DFT results

lithium chromium sulfide (LiCrS2) [P-3m1, trigonal] by PBE → volume of the conventional unit cell (4 atoms) 62.40 Å³
RbLiOsCl6 [P312] by r²SCAN+rVV10 → volume of the conventional unit cell 249.7 Å³, number of formula units Z 1
Nb3VCN3 [Pmm2, orthorhombic] by PBE → unit cell volume 83.80 Å³, number of formula units Z 1, volume per atom 10.47 Å³
lithium carbide (Li2C3) [C2/m, monoclinic] by SevenNet-l3i5 (machine-learned potential) → unit cell volume 181.5 Å³, number of formula units Z 4